Computed values

Within HSE06, Mg5S4Te in I-4m2 is found to have a conventional cell volume of 490.7 Å³ and a number of formula units Z of 2.
Na2AlBS4 in C2 was studied in r2SCAN+rVV10, where its conventional cell volume equals 307.4 Å³ and its number of formula units Z equals 2.
Within optB88-vdW, CuInSe2 in P3m1 is found to have a conventional cell volume of 101.5 Å³, a number of formula units Z of 1 and a volume per atom of 25.38 Å³.
Si3CGe2 in P3m1 was studied in PET-OMat-S (machine-learned potential), where its conventional cell volume (6 atoms) equals 106.4 Å³.
Within SevenNet-l3i5 (machine-learned potential), Al2GeSnSr3 in Imm2 is found to have a conventional cell volume of 426.2 Å³ and a number of atoms in the cell of 14.
BaCaFeS6Sr in F-43m was studied in HSE06, where its conventional cell volume (40 atoms) equals 946.1 Å³.
Within r2SCAN+rVV10, Hg2Ga2I7 in P1 is found to have a conventional cell volume (Z = 1) of 428.0 Å³.
In2Mg8Sb in C2/m was studied in r²SCAN, where its conventional cell volume equals 497.9 Å³, its number of atoms in the cell equals 22 and its volume per atom equals 22.63 Å³.
Within PBEsol, Pt4S3Se in I-42m is found to have a conventional cell volume of 304.5 Å³, a number of formula units Z of 2 and a volume per atom of 19.03 Å³.
Within PET-OMat-S (machine-learned potential), AlBIn2N4 in Cm is found to have a conventional cell volume of 188.6 Å³ and a number of formula units Z of 2.
HRb2Sb in I4mm was studied in r2SCAN+rVV10, where its conventional cell volume (8 atoms) equals 328.2 Å³ and its volume per atom equals 41.02 Å³.
AlCoErGa in Cmc21 was studied in PBEsol, where its conventional cell volume equals 265.8 Å³, its number of formula units Z equals 4 and its volume per atom equals 16.61 Å³.
Within PBE, GeMgN2 in R3m is found to have a conventional cell volume (hexagonal axes) of 148.2 Å³ and a number of formula units Z of 3.
GaPtTaTe5 in P-3 was studied in r2SCAN+rVV10, where its conventional cell volume (Z = 4) equals 903.7 Å³.
Sn4YZr in F-43m was studied in LDA, where its conventional cell volume equals 583.5 Å³ and its number of atoms in the cell equals 24.
Po3Y2 in R-3m was studied in r²SCAN, where its conventional cell volume (hexagonal axes) equals 573.4 Å³ and its number of formula units Z equals 3.
MoO8Ti2V in Cmm2 was studied in PBE, where its conventional cell volume equals 258.9 Å³, its number of atoms in the cell equals 24 and its volume per atom equals 10.79 Å³.
Within HSE06, GeMoRu in P-6m2 is found to have a conventional cell volume (Z = 1) of 42.78 Å³ and a volume per atom of 14.26 Å³.
Within rVV10, Mo2Te6Ti in R-3 is found to have a conventional cell volume (hexagonal axes, Z = 3) of 729.4 Å³.
Within PBEsol, In3LuMgTl3 in P-4m2 is found to have a conventional cell volume (8 atoms) of 197.2 Å³.
Within r2SCAN+SOC, Ta2TiW3 in P4/mmm is found to have a conventional cell volume (6 atoms) of 99.11 Å³.
LiO8V3 in P21/m was studied in r2SCAN+rVV10, where its conventional cell volume (Z = 2) equals 263.5 Å³.
Within r²SCAN, B4VW in P6/mmm is found to have a conventional cell volume of 49.44 Å³, a number of formula units Z of 1 and a volume per atom of 8.240 Å³.
Within r2SCAN+U, MoO10TiV2 in P21 is found to have a conventional cell volume (28 atoms) of 429.2 Å³.